Calculated properties

SrPbMgO₂ICl (space group No. 8) by r2SCAN meta-GGA -> volume 23.5 Å3/atom
BaIrIn₄ (space group No. 51) by r2SCAN meta-GGA -> rms atomic displacement of barium per Cartesian direction at 0 K 0.041 Å, rms atomic displacement of iridium per Cartesian direction at 0 K 0.032 Å, rms atomic displacement of indium per Cartesian direction at 0 K 0.041 Å
YAsO₃ (space group No. 160) by r2SCAN meta-GGA -> vibrational free energy F_vib at T = 50 K 62 meV/atom, vibrational free energy F_vib at T = 100 K 59 meV/atom, vibrational free energy F_vib at T = 200 K 47 meV/atom, vibrational free energy F_vib at T = 298 K 28 meV/atom, vibrational free energy F_vib at T = 600 K -69 meV/atom, vibrational free energy F_vib at T = 1000 K -254 meV/atom
a-Ge₄₃Te₃₈Ag₁₉ by r2SCAN+rVV10 (remark: a learned potential made the glass) -> mass per unit volume 6.20 g/cm^3
BaPbZnO₂Br₂ (space group No. 8) by DFT (PBEsol) -> static ε_r 17.0
BaTa₄O₁₁ (space group No. 182) by r2SCANh -> net magnetization 0.00 μB per atom
C₁₄H₁₆CuN₆S₂ (space group No. 36) by r2SCAN+rVV10 -> number of 3d electrons per copper atom in filled states 9.3, barycentre of the filled part of the Cu 3d band referenced to the valence band edge E_v -2.59 eV, number of 2p electrons per carbon atom in filled states 2.7, barycentre of the filled part of the C 2p band referenced to the valence band edge E_v -5.38 eV, number of 2p electrons per nitrogen atom in filled states 3.7, barycentre of the filled part of the N 2p band referenced to the valence band edge E_v -4.75 eV
SrHg₂Sn₂ (space group No. 12) by r2SCAN+rVV10, with independent particles -> k (film, λ = 248 nm) 2.34, film RI at 248 nm 0.92
Lu2TiO5 (space group C2/c), neutral Lu vacancy, 32-atom cell, from the pure elements by HSE06 hybrid DFT (remark: doubtful: it includes the strain energy of another functional's geometry) -> defect formation enthalpy ΔH_f 13.38 eV
AlBN₂ (space group No. 160), +1.5% uniaxial strain parallel to [0001] by r2SCAN meta-GGA -> ⟨ε_⊥⟩ -0.203 %
ScMgZn (space group No. 194) by r2SCAN meta-GGA -> ρλ along the worst axis 14.9 ×10⁻¹⁶ Ω m²
TbTi₂Ga₄ (space group No. 139) by r2SCAN meta-GGA -> elastic constant C11 200 GPa, elastic constant C12 79.8 GPa, elastic constant C13 49.5 GPa, elastic constant C33 171 GPa, elastic constant C44 44.4 GPa, elastic constant C66 96.7 GPa
BaZnAlSi₂ (space group No. 119) by r2SCAN meta-GGA -> G 29.6 GPa, elastic modulus 77.0 GPa, negative ratio of transverse to axial strain 0.30, theoretical density 4.54 g/cm^3, K 64.6 GPa, universal anisotropy index A^U 3.6
Y₂Pd₂Ag₃ (space group No. 12) by r2SCAN meta-GGA -> number of 4d electrons per yttrium atom in filled states 2.0, band center ε_4d − E_F of occupied Y states -2.44 eV, number of 4d electrons per palladium atom in filled states 9.3, band center ε_4d − E_F of occupied Pd states -3.28 eV, number of 4d electrons per silver atom in filled states 9.8, band center ε_4d − E_F of occupied Ag states -5.04 eV
Ga₂V₂O₇ (space group No. 15) by HSE06 hybrid DFT -> largest unsigned sphere-projected magnetic moment among vanadium sites 0.75 μ_B
Pd(100)/K₂Se₃(110) junction, fit 3 by r2SCAN+rVV10 -> closest atomic contact across the interface 2.39 Å, interfacial dipole energy 1.08 eV
Zr₂Ni₃CuAl₂ (space group No. 156) by r2SCAN meta-GGA -> number of 4d electrons per zirconium atom in filled states 3.1, band center ε_4d − E_F of occupied Zr states -2.40 eV, number of 3d electrons per nickel atom in filled states 8.8, band center ε_3d − E_F of occupied Ni states -2.15 eV, number of 3d electrons per copper atom in filled states 9.6, band center ε_3d − E_F of occupied Cu states -3.69 eV
Dy2Cu2In (space group P4/mbm) by r2SCAN meta-GGA -> Bader volume averaged over Dy sites 17.5 Å^3, Bader volume averaged over Cu sites 20.2 Å^3, Bader volume averaged over In sites 28.2 Å^3
benitoite-type BaSi₄O₉ by DFT (PBEsol) -> computed minimum vertical band gap 4.673 eV
LaPd₂Au₄ (space group No. 139) by r2SCAN meta-GGA -> intraband plasma frequency 4.42 eV, rms electron group velocity at E_F 6.50 ×10⁵ m/s, product of resistivity and mean free path 17.3 ×10⁻¹⁶ Ω m², smallest principal plasma frequency 2.93 eV, largest intraband plasma frequency 5.00 eV, product of resistivity and electron mean free path along the most favourable axis 13.9 ×10⁻¹⁶ Ω m²
BaSnO3/Sr0.5Pb0.5HfO3 on Sr0.5Pb0.5HfO3(001) by a dielectric-dependent hybrid + SOC (remark: this method failed a lab check: barrier for electrons) -> barrier height for electrons going from BaSnO₃ to Sr₀.₅Pb₀.₅HfO₃ 2.358 eV
Mg3ZnO4 (space group Pmmm), Cl on O's site, site 2s at 0.5 0 0.24 by r2SCAN with HSE06 band edges -> transition level ε(0/+1) measured from the VBM 4.85 eV, transition level ε(0/+1) measured down from the CBM 0.03 eV
HfPdAu (space group P4/nmm) by r2SCAN meta-GGA -> elastic constant C11 221 GPa, elastic constant C12 167 GPa, elastic constant C13 124 GPa, elastic constant C33 311 GPa, elastic constant C44 69.4 GPa, elastic constant C66 117 GPa
La₂Pd₃Ga₄Sn (space group No. 115) by r2SCAN meta-GGA -> CIELAB lightness L* 79, a* value 0.00, CIELAB yellow-blue coordinate b* 3, C*_ab 3
PdPbF₆ (space group No. 166), Ni_Pd, substitution level 1/4 by r2SCAN50 -> computed widest gap in the density of states around E_F 6.007 eV, computed energy gap between occupied and unoccupied states 6.007 eV
BaSr₂Cd₂O₅ (space group No. 12) by r2SCAN meta-GGA -> lowest ω_opt(Γ) (< 0 if imaginary) -52.80 1/cm, relative permittivity ε_r (electronic contribution, averaged over directions) 4.343, n_∞ (orientational average) 2.084
Al2NP (space group Pmn21), -1% biaxial strain in the (001) plane by HSE06 hybrid DFT -> computed E_gap 1.10 eV
monoclinic nickel diphosphide (space group No. 15) by r2SCAN+D4 -> heat of formation -0.44 eV per atom; vs lab value: formation enthalpy -30.9 kcal/mol (298 K)
NiSc2O4 (space group Pnma) by r2SCAN+U (remark: the magnetic order is undecided) -> maximum magnetic moment on an individual atom 1.67 μ_B, magnetization 0.00 T, energy change from FM to the most stable non-FM ordering 0.0 meV per magnetic atom
NiPd₂Se₄ (space group No. 12) by r2SCAN meta-GGA -> ratio of absorption cross-section to particle volume for a small sphere suspended in water at wavelengths of 400 to 700 nm 24 μm²/μm³, ratio of absorption cross-section to particle volume for a small sphere suspended in water at wavelengths of 700 to 1350 nm 3.6 μm²/μm³
SrPdH₄ (space group No. 71), applied [001]–[100] shear of +3% by r2SCAN meta-GGA -> lowest ω_opt(Γ) (< 0 if imaginary) 106.3 1/cm, relative permittivity ε_r (electronic contribution, averaged over directions) 4.927, n_∞ (orientational average) 2.220
TiS₃(001)/CaO₂(001) junction by r2SCAN+rVV10 -> work of interfacial separation 0.39 J/m^2, closest atomic contact across the interface 3.19 Å, interfacial dipole energy 0.11 eV